DFT results

formula  space group  theory  remark  result
C₁₀H₄F₂O₂S  Pnma  HSE06+D3  -  unit cell volume (Z = 4) 865.9 Å³
AuCl  I4₁/amd  r²SCAN+D4  -  unit cell volume (Z = 8) 398.4 Å³
PtCaH₄  I4/mcm  r2SCAN  -  cell volume 257.8 Å³; number of formula units Z 4
RuFeBa₃O₇  I4mm  r²SCAN+U  -  unit cell volume (Z = 2) 349.9 Å³
CdBe₂Se₃  Cc  HSE06  -  cell volume 488.5 Å³; number of atoms in the cell 24
Ga₃PAs₂  P3m1  PBE+D4  -  volume of the conventional unit cell 132.0 Å³; number of atoms in the cell 6
AuNa₂  I4/mmm  PBE  -  unit cell volume 146.6 Å³; number of atoms in the cell 6
Ga₂NiRhSr  I4̄m2  rVV10  -  cell volume V (Z = 2) 193.6 Å³
Cu₂RhAu  P4/mmm  LDA  doubtful: it relaxed to a cell whose proportions differ from the given one's by over 8%  volume of the unit cell (Z = 1) 52.02 Å³
AuNaRb₂O  P4/mmm  vdW-DF3-opt2  -  conventional cell volume (5 atoms) 141.2 Å³
BiAuCaSr  F4̄3m  PBEsol  -  cell volume V (16 atoms) 453.1 Å³
Au₄NBr  I4̄m2  PBEsol  -  unit cell volume (Z = 2) 220.2 Å³; volume per atom 18.35 Å³
Au₄Cu₂Ba₃  C2/m  r2SCAN  -  cell volume 488.9 Å³; number of formula units Z 2; volume per atom 27.16 Å³
PbTi₂Ba₃O₉  Amm2  PBE  -  conventional cell volume (30 atoms) 424.5 Å³
Fe₂TbB₂  I4/mmm  r2SCAN  -  unit cell volume (10 atoms) 120.8 Å³; volume per atom 12.08 Å³
AgPbCl3  Pm  r2SCAN  -  unit cell volume (Z = 1) 162.8 Å³; volume per atom 32.56 Å³
RhZrP  Pnma  HSEsol  -  unit cell volume 177.3 Å³; number of formula units Z 4; volume per atom 14.77 Å³
In4N3P  R3m  r2SCAN  -  conventional cell volume (hexagonal axes) 428.3 Å³; number of atoms in the cell 24
AlGaNiZn  P4mm  PBEsol  -  cell volume V (Z = 1) 53.64 Å³
Cu₅Fe₃  C2/m  r2SCAN  -  cell volume (80 atoms) 929.6 Å³; volume per atom 11.62 Å³
TiHfO₄  P3̄m1  r2SCAN  -  cell volume V 323.3 Å³; number of atoms in the cell 12
1T'-MoTe₂  -  r²SCAN+D4  -  volume of the unit cell (Z = 4) 315.8 Å³
NiRuSi  P4/nmm  rMS-RPBEl  -  volume of the unit cell 73.16 Å³; number of atoms in the cell 6; volume per atom 12.19 Å³
Ga₂Au₃Cu₃  Fmmm  r2SCAN  -  cell volume V (32 atoms) 471.9 Å³